First-principles data

A pair made of an oxygen dopant on a nitrogen site and a hydrogen interstitial in wurtzite AlN was studied in r2SCAN, where its metastable transition level above valence band (+2/+1) equals 2.65 eV and its metastable transition level above valence band (+1/0) equals 0.97 eV.